When AlBi2Te2BrCl4 (C2/c) is calculated with r2SCAN+rVV10, the aluminum electric field gradient (V_zz) is 0.76 ×10²¹ V/m², the quadrupole asymmetry parameter for aluminum is 0.73, the Al quadrupolar coupling magnitude is 2.70 MHz and the maximum aluminum nuclear quadrupole resonance (NQR) frequency is 0.745 MHz.